{"formula": "monoclinic Zn3HgGe2Te8", "sg": "C2", "xc": "DFT-PBEsol", "volume of the conventional unit cell [Å³]": 829.3, "number of atoms in the cell": 28}
{"formula": "GaS2", "sg": "P1", "xc": "DFT-PBEsol", "unit cell volume (6 atoms) [Å³]": 129.8, "volume per atom [Å³]": 21.63}
{"formula": "Cs2Tl3I4Br", "sg": "C2/m", "xc": "hybrid DFT (HSE06)", "unit-cell volume [Å³]": 993.5, "number of formula units Z": 2, "volume per atom [Å³]": 49.67}
{"formula": "hexagonal CaIr3B2", "sg": "P6/mmm", "xc": "DFT (r2SCAN)", "conventional cell volume (6 atoms) [Å³]": 79.56, "volume per atom [Å³]": 13.26}
{"formula": "orthorhombic BaLaPd2", "sg": "Amm2", "xc": "DFT (r2SCAN)", "volume of the unit cell [Å³]": 227.5, "number of formula units Z": 2}
{"formula": "rock-salt lithium fluoride", "xc": "DFT-PBEsol", "volume of the unit cell (Z = 4) [Å³]": 64.73}
{"formula": "fluorite-type purple gold", "xc": "EAM (force field)", "cell volume [Å³]": 238.5, "number of atoms in the cell": 12}
{"formula": "hexagonal La2PdNiPb2", "sg": "P-6m2", "xc": "DFT (r2SCAN)", "conventional cell volume (6 atoms) [Å³]": 150.6, "volume per atom [Å³]": 25.10}
{"formula": "ScZr3C3Cl2", "sg": "P3m1", "xc": "DFT (r2SCAN)", "unit cell volume [Å³]": 144.5, "number of formula units Z": 1}
{"formula": "orthorhombic AlGaSb2", "sg": "C222", "xc": "DFT (r2SCAN)", "unit-cell volume [Å³]": 187.9, "number of formula units Z": 2, "volume per atom [Å³]": 23.49}
{"formula": "NbFeAs4", "sg": "Cm", "xc": "DFT (r2SCAN)", "unit-cell volume (Z = 2) [Å³]": 208.3, "volume per atom [Å³]": 17.36}
{"formula": "rucklidgeite (PbBi2Te4)", "sg": "R-3m", "xc": "rev-vdW-DF2", "volume of the conventional unit cell (hexagonal axes, Z = 3) [Å³]": 724.5}
{"formula": "tetragonal Sr2HfTiO6", "sg": "P4/mmm", "xc": "DFT (r2SCAN)", "unit cell volume (10 atoms) [Å³]": 129.6}
{"formula": "GaAl3B2N6", "sg": "Cm", "xc": "PET-OMAD-S+D3(BJ) (machine-learned potential)", "cell volume [Å³]": 211.7, "number of formula units Z": 2, "volume per atom [Å³]": 8.823}
{"formula": "triclinic C12H10Cl2HgN2O4", "sg": "P-1", "xc": "PET-MAD-S 1.6+D3(BJ) (machine-learned potential)", "cell volume (Z = 1) [Å³]": 345.0, "volume per atom [Å³]": 11.13}
{"formula": "orthorhombic Ba2Mg6Si2Ge", "sg": "Imm2", "xc": "DFT (r2SCAN)", "conventional cell volume [Å³]": 1144, "number of formula units Z": 4}
{"formula": "face-centered cubic ruthenium metal", "xc": "DFT-PBEsol", "unit cell volume (4 atoms) [Å³]": 53.49}
{"formula": "monoclinic Mg5ZnS4TeSe", "sg": "Pm", "xc": "PET-MAD-S 1.6 (machine-learned potential)", "cell volume V [Å³]": 291.2, "number of atoms in the cell": 12, "volume per atom [Å³]": 24.26}
{"formula": "spinel CdFe2O4", "sg": "Fd-3m", "xc": "r2SCAN+D4", "unit cell volume (Z = 8) [Å³]": 655.8}
{"formula": "FeB-type HfSi", "sg": "Pnma", "xc": "DFT (r2SCAN)", "conventional cell volume [Å³]": 135.5, "number of formula units Z": 4}
{"formula": "tetragonal Hf3NbS8", "sg": "I-42m", "xc": "DFT-PBEsol", "unit-cell volume (Z = 2) [Å³]": 470.5}
{"formula": "hexagonal Ta2Hf3Si", "sg": "P63/mmc", "xc": "PET-OMat-S (machine-learned potential)", "cell volume V (12 atoms) [Å³]": 241.6}
{"formula": "Au", "sg": "Im-3m", "xc": "SCAN", "volume of the conventional unit cell (2 atoms) [Å³]": 34.23, "volume per atom [Å³]": 17.12}
{"formula": "monoclinic YAuSe2", "sg": "C2/m", "xc": "hybrid DFT (HSE06)", "unit cell volume (8 atoms) [Å³]": 244.3, "volume per atom [Å³]": 30.54}
{"formula": "rhombohedral KMg2Cd2As3", "sg": "R-3m", "xc": "PET-OMat-S (machine-learned potential)", "cell volume V (hexagonal axes, Z = 3) [Å³]": 635.1}
{"formula": "trigonal As3GaN4", "sg": "P3m1", "xc": "PET-MAD-S 1.6 (machine-learned potential)", "unit cell volume (8 atoms) [Å³]": 135.1}
{"formula": "pyrite-type FeTe2", "sg": "Pa-3", "xc": "PET-OMAD-S (machine-learned potential)", "volume of the conventional unit cell [Å³]": 239.0, "number of atoms in the cell": 12}
{"formula": "Nb4FeSi", "sg": "P4/mcc", "xc": "DFT (r2SCAN)", "unit cell volume (12 atoms) [Å³]": 194.2}
{"formula": "cubic PdIn", "sg": "P213", "xc": "r2SCAN+D3(BJ)-ATM", "conventional cell volume [Å³]": 141.4, "number of formula units Z": 4, "volume per atom [Å³]": 17.67}
{"formula": "trigonal TiAl2NbCo8", "sg": "P3m1", "xc": "PET-OMat-S (machine-learned potential)", "unit-cell volume (12 atoms) [Å³]": 145.8}
{"formula": "Zn4PF5", "sg": "Cmcm", "xc": "r2SCAN+rVV10", "unit cell volume [Å³]": 561.2, "number of formula units Z": 4}
{"formula": "tetragonal LuVNO", "sg": "P4/mmm", "xc": "hybrid DFT (HSE06)", "unit-cell volume (4 atoms) [Å³]": 47.43, "volume per atom [Å³]": 11.86}